{"compound": "Ti(TeO3)2", "space_group": "No. 4", "method": "r²SCAN+rVV10", "density [g/cm³]": 5.28, "energy above competing phases [meV/atom]": 28, "cohesive energy [eV/atom]": 4.87}